Calculations on rhombohedral AuCs3Se2 [R-3c] with HSE06 yield a magnetic moment of 0.00 μB per atom.
Calculations on orthorhombic CuBr (copper(I) bromide) [Fddd] with r2SCAN yield a magnetic moment of 0.00 μB per atom.
With r2SCAN, we obtain for hexagonal Ir3GdSi2 [P6/mmm] a magnetic moment of 0.00 μB per atom.
Calculations on orthorhombic AlCdLa [Imma] with PBE yield a magnetic moment of 0.00 μB per atom.
With r2SCAN, we obtain for tetragonal Nb2Se [P4/nmm] a magnetic moment of 0.00 μB per atom.
Calculations on hexagonal Cu2Mg4La3 [P-62m] with PBE yield a magnetic moment of 0.00 μB per atom.
Calculations on monoclinic Be2Gd2O5 [C2/c] with PBE yield a magnetic moment of 0.00 μB per atom.
With r2SCAN, we obtain for monoclinic FeMnRbS3 [C2/m] a magnetic moment of 0.00 μB per atom.
Calculations on trigonal Sr2LiNI2 [P-3m1] with r2SCAN yield a magnetic moment of 0.00 μB per atom.
Calculations on orthorhombic FeBeCl4 [Cmcm] with r²SCAN+rVV10 yield a magnetic moment of 0.00 μB per atom.
Calculations on orthorhombic Be2Na2AsP [Pmmn] with r2SCAN yield a magnetic moment of 0.00 μB per atom.
With r²SCAN+rVV10, we obtain for cubic Zr3S4 [Pm-3m] a magnetic moment of 0.00 μB per atom.
Calculations on orthorhombic ordered Cd0.5Zn0.5Sb2 [F222] with r²SCAN+rVV10 yield a magnetic moment of 0.00 μB per atom.
With r2SCAN, we obtain for trigonal Rb2TlLuP2O8 [P-3m1] a magnetic moment of 0.00 μB per atom.
With r2SCAN, we obtain for hexagonal BeLi2Si [P63mc] a magnetic moment of 0.00 μB per atom.
With r²SCAN+rVV10, we obtain for monoclinic Na2HfCl6 (sodium hexachlorohafnate) [P21/c] a magnetic moment of 0.00 μB per atom.
With r²SCAN+rVV10, we obtain for trigonal NiHf4P2Te2 [P-3m1] a magnetic moment of 0.00 μB per atom.
Calculations on tetragonal Be2Mn2RbAs3 [P4mm] with r²SCAN+rVV10 yield a magnetic moment of 0.00 μB per atom.
With r²SCAN+rVV10, we obtain for trigonal AlZr2N [P-3m1] a magnetic moment of 0.00 μB per atom.
Calculations on orthorhombic GaNi4Si [Pmn21] with r2SCAN yield a magnetic moment of 0.00 μB per atom.
Calculations on NiAs-type manganese selenide [P63/mmc] with r²SCANh yield a magnetic moment of 0.00 μB per atom.
With r²SCAN+rVV10, we obtain for cubic Tl2HfBr6 (thallium hafnium bromide) [Fm-3m] a magnetic moment of 0.00 μB per atom.
Calculations on cubic PbY3C [Pm-3m] with r2SCAN yield a magnetic moment of 0.00 μB per atom.
Calculations on hexagonal CoMn2Ge2 [P-6m2] with r2SCAN yield a magnetic moment of 0.00 μB per atom.